Computed values

When CaCs₂S₄Zn₂ (C2/m, no. 12) is calculated with PET-OMAD-S+D3(BJ) (machine-learned potential), the unit cell volume is 434.8 Å³ and the number of formula units Z is 2.
We ran r2SCAN meta-GGA on Ba₃Si₂ (P4₃2₁2, no. 96) and found that its cell volume V (Z = 4) is 676.6 Å³.
We ran HSE06 hybrid DFT on In₄LuS₈Sc (C2/m, no. 12) and found that its volume of the unit cell is 671.7 Å³ and its number of formula units Z is 2.
We ran SevenNet-l3i5 (machine-learned potential) on ordered Mg₀.₇₅Zn₀.₂₅F₂ (C2/m, no. 12) and found that its unit cell volume (24 atoms) is 276.8 Å³ and its volume per atom is 11.53 Å³.
We ran HSE12s on GeMn₂Rh₃ (P6₃/mmc, no. 194) (remark: not the ground state) and found that its volume of the unit cell (Z = 2) is 184.0 Å³.
We ran PET-MAD-S 1.6 (machine-learned potential) on LaZnSn (Ima2) (remark: doubtful: it relaxed to a cell whose proportions differ from the given one's by over 8%) and found that its unit cell volume (12 atoms) is 315.5 Å³ and its volume per atom is 26.29 Å³.
We ran r2SCAN+rVV10 on BrMgO₂Sb (P2₁/m, no. 11) and found that its cell volume (10 atoms) is 174.1 Å³.
We ran DFT-LDA on Ti2Se3Te (P-6m2) and found that its unit cell volume is 258.8 Å³ and its number of formula units Z is 2.